Calculated properties

| Crystal | Symmetry | Case | Functional | Theoretical smallest direct gap [eV] |
|---|---|---|---|---|
| C6H11NO5 | No. 1 | +0.5% uniaxial strain along [010] | HSE06+D3(BJ) | 6.772 |
| O8 Sc4 Si1 | No. 12 | - | r2SCAN | 4.199 |